{"compound": "wurtzite BeO", "space_group": "P63mc", "method": "GGA-PBE", "standard entropy at 298.15 K [J/(mol K)]": 14.428, "observed": "standard entropy 3.38 cal/(mol K) (bromellite, 298 K)"}
{"compound": "CdZnTe2", "space_group": "P3m1", "method": "PET-OMAD-S (machine-learned potential)", "frequency of the lowest Γ-point optical mode (negative values denote imaginary frequencies) [1/cm]": 33.34, "isotropically averaged linear thermal expansion coefficient (TEC) at 300 K [×10⁻⁶ K⁻¹]": 6.259, "linear thermal expansion coefficient perpendicular to the c axis at 300 K [×10⁻⁶ K⁻¹]": 17.59, "linear thermal expansion coefficient parallel to the c axis at 300 K [×10⁻⁶ K⁻¹]": -16.40, "average Grüneisen parameter at 300 K": 0.622, "constant-pressure heat capacity (Cp) at 300 K [J/(mol K)]": 97.20}
{"compound": "antiperovskite Sr3PbO", "space_group": "Pm-3m", "method": "PET-OMAD-S (machine-learned potential)", "isotropically averaged linear thermal expansion coefficient (TEC) at 300 K [×10⁻⁶ K⁻¹]": 17.00, "average Grüneisen parameter at 300 K": 1.521, "constant-pressure heat capacity (Cp) at 300 K [J/(mol K)]": 121.80, "standard entropy at 298.15 K [J/(mol K)]": 206.40}
{"compound": "LiRu2Sb", "space_group": "Fm-3m", "system": "element: Sb", "method": "PBEsol, harmonic", "ω_upper/ω_lower for the first phonon band gap (PBEsol, 1 if none)": 1.8, "ZPE (PBEsol) [meV per atom]": 41.8, "PBEsol vibrational entropy S_vib at 298 K [J/(mol K)]": 114.0, "vibrational heat capacity at 298 K from PBEsol harmonic phonon calculations [J/(mol K)]": 88.8, "mean vibration frequency ⟨ω⟩ of antimony atoms with the PBEsol functional [1/cm]": 167, "PBEsol rms displacement of Sb along one axis at 298 K [angstrom]": 0.069}
{"compound": "Ba₂Ga₂H₉F", "space_group": "R3, No. 146", "method": "a learned potential, harmonic, at constant volume, on a structure that the potential relaxed and DFT didn't", "harmonic heat capacity at 298 K by a learned potential [J/(mol K)]": 189}
{"compound": "gersdorffite (nickel arsenic sulfide) (NiAsS)", "space_group": "P2₁3, No. 198", "method": "GGA-PBEsol", "frequency of the lowest Γ-point optical mode (negative values denote imaginary frequencies) [1/cm]": 120.3, "isotropically averaged linear thermal expansion coefficient (TEC) at 300 K [×10⁻⁶ K⁻¹]": 9.145, "average Grüneisen parameter at 300 K": 1.379, "constant-pressure heat capacity (Cp) at 300 K [J/(mol K)]": 69.48, "standard entropy at 298.15 K [J/(mol K)]": 80.01}
{"compound": "Zr₂TiTc₂", "space_group": "I4mm, No. 107", "method": "a learned potential, harmonic, at constant volume, on a structure that the potential relaxed and DFT didn't", "harmonic heat capacity at 298 K by a learned potential [J/(mol K)]": 117.5}
{"compound": "aluminum antimonide (AlSb)", "space_group": "F-43m, No. 216", "method": "GGA-PBEsol", "isotropically averaged linear thermal expansion coefficient (TEC) at 300 K [×10⁻⁶ K⁻¹]": 3.958, "average Grüneisen parameter at 300 K": 0.497, "constant-pressure heat capacity (Cp) at 300 K [J/(mol K)]": 45.64, "standard entropy at 298.15 K [J/(mol K)]": 66.54, "observed": "linear thermal expansion coefficient 3.7 10⁻⁶/K (zincblende, 300 K), Grüneisen parameter 0.6 (high-temperature value, thermal expansion), heat capacity 11.07 cal/(mol K) (298 K), standard entropy 64.9 J/(mol K) (cubic, 298 K)"}